| formula | space group | functional | remark | result |
|---|---|---|---|---|
| trigonal Mg$_{3}$Be$_{3}$Se$_{5}$Te | P3m1 | r2SCAN meta-GGA | - | unit cell volume (Z = 1) 270.9 Å³ |
| orthorhombic TiCoCuAl | Pmmm | DFT (PBEsol) | - | conventional cell volume (4 atoms) 50.63 Å³; volume per atom 12.66 Å³ |
| Co4PtNi2 | R3m | DFT (PBEsol) | - | cell volume V (hexagonal axes, Z = 3) 238.3 Å³ |
| cubic LiVOsPb | F$\bar{4}$3m | DFT-LDA | - | unit cell volume 237.7 Å³; number of atoms in the cell 16 |
| orthorhombic Fe$_{4}$CoIr$_{7}$ | Cmmm | HSEsol | not the ground state | unit cell volume (Z = 2) 320.4 Å³; volume per atom 13.35 Å³ |
| Ta3Mo3B4 | Amm2 | r2SCAN meta-GGA | - | unit cell volume 238.6 Å³; number of formula units Z 2 |
| Cd3In | Immm | PET-OMAD-S (machine-learned potential) | - | volume of the unit cell (Z = 2) 180.7 Å³ |
| trigonal KScSe$_{2}$ | P$\bar{3}$m1 | DFT (PBEsol) | - | conventional cell volume 102.0 Å³; number of atoms in the cell 4; volume per atom 25.51 Å³ |
| PdSn2O6 | P42/mnm | r2SCAN meta-GGA | - | conventional cell volume 209.0 Å³; number of formula units Z 2; volume per atom 11.61 Å³ |
| tetragonal BeCu$_{2}$GeS$_{4}$ | I$\bar{4}$2m | HSE12 | - | unit cell volume 275.8 Å³; number of formula units Z 2 |
| hexagonal tungsten(IV) oxide | P6$_{3}$/mmc | DFT-LDA | - | unit cell volume 67.48 Å³; number of atoms in the cell 6 |
| Cs2PbCuBr6 | Fm-3m | PET-OMat-S (machine-learned potential) | - | unit cell volume 1389 Å³; number of atoms in the cell 40 |